DFT results

formula, symmetry, functional, clamped-ion dielectric permittivity ε(∞)
Ra2SrI6, "P-3m1, #164", r2SCAN meta-GGA, 3.53
cubic CsSnBr3, Pm-3m, r2SCAN meta-GGA, 6.82